Calculated properties

compound	symmetry	theory	states at the Fermi level [per eV per atom]
TaNb2Au	P4mm, No. 99	DFT-r2SCAN	0.82
Ca3YHf2As6	C2/m	DFT-r2SCAN	0.22
La5Ge2Sb2	Cmce, No. 64	r²SCAN+rVV10	0.74
La2MgAg3Al4	P-4m2	DFT-r2SCAN	0.51